[PET-MAD-S 1.6 (machine-learned potential)] Be2Zn3SSe4 in I-4m2: volume of the conventional unit cell = 395.4 Å³, number of atoms in the cell = 20
[PET-MAD-S 1.6 (machine-learned potential)] ScTa2Al4 in I4/mmm: conventional cell volume = 245.1 Å³, number of atoms in the cell = 14
[r2SCAN meta-GGA] intermetallic Mg2RhIn in P4/mmm: volume of the unit cell = 73.32 Å³, number of formula units Z = 1
[r2SCAN+rVV10] Cs2NaRhI6 in Fm-3m: volume of the unit cell (40 atoms) = 1547 Å³